Calculated properties

## Nb5SiC6 (P31m)
r2SCAN results
unit cell volume: 152.0 Å³
number of formula units Z: 1

## Pt3ZnSb2 (Cmcm)
SevenNet-l3i5 (machine-learned potential) results
cell volume V (Z = 4): 482.8 Å³

## La2CuO4 (lanthanum copper oxide) (Cmce)
MACE-MPA-0 (machine-learned potential) results
volume of the conventional unit cell (28 atoms): 391.2 Å³
volume per atom: 13.97 Å³

## Ni3SnIn2 (P-6m2)
PBEsol results
cell volume (6 atoms): 100.6 Å³

## Hf4TeS (Pmma)
PET-OMAD-S (machine-learned potential) results
unit cell volume: 251.3 Å³
number of formula units Z: 2

## Ba2ZrSnO6 (P4/mmm)
LDA results
volume of the unit cell: 139.8 Å³
number of atoms in the cell: 10

## SmMn6Ge6 (P6/mmm)
r2SCAN results
conventional cell volume: 192.0 Å³
number of formula units Z: 1

## MgNiCuZn (F-43m)
PBEsol results
unit cell volume: 205.7 Å³
number of formula units Z: 4

## CaSiO3 (monocalcium silicate) (C2/c)
r2SCAN results
unit cell volume: 499.6 Å³
number of atoms in the cell: 40
volume per atom: 12.49 Å³

## ScNi4Ge2 (P42/mnm)
r2SCAN results
unit cell volume: 184.7 Å³
number of atoms in the cell: 14
volume per atom: 13.19 Å³

## W3MoSi8 (P2/m)
r2SCAN results
volume of the unit cell (12 atoms): 161.0 Å³

## Zr2N2O (I4/mmm)
PBEsol results
unit-cell volume: 175.6 Å³
number of formula units Z: 2
volume per atom: 17.56 Å³

## Cu3Au-type HfPt3
PBEsol results
volume of the conventional unit cell: 63.32 Å³
number of atoms in the cell: 4
volume per atom: 15.83 Å³

## In3AlAs4 (P3m1)
r2SCAN results
volume of the conventional unit cell: 216.1 Å³
number of formula units Z: 1

## AlGa3O6 (Pc)
HSE06 results
conventional cell volume: 181.5 Å³
number of formula units Z: 2

## A15 V3Au
PBE results
conventional cell volume (Z = 2): 115.5 Å³

## RbK2P (Fm-3m)
HSE06 results
cell volume V: 518.1 Å³
number of formula units Z: 4

## Hg4SSe3 (P3m1)
r2SCAN results
remark: doubtful: two programs disagree under PBEsol
conventional cell volume: 229.5 Å³
number of formula units Z: 1

## La3As2Bi (P-3m1)
r2SCAN results
unit cell volume: 192.0 Å³
number of atoms in the cell: 6

## Ba2BiCl (R-3m)
HSE06 results
volume of the conventional unit cell (hexagonal axes): 497.2 Å³
number of atoms in the cell: 12

## InAsO4 (I-4)
PBEsol results
unit cell volume: 227.2 Å³
number of formula units Z: 2

## LaFe2SbO6 (R32)
PBE results
remark: not the ground state
volume of the unit cell (hexagonal axes, Z = 3): 348.0 Å³
volume per atom: 11.60 Å³

## NiCuAl2 (Cmme)
r2SCAN+rVV10 results
conventional cell volume (16 atoms): 197.8 Å³

## GdIn3 (Pm-3m)
rVV10 results
conventional cell volume: 103.7 Å³
number of atoms in the cell: 4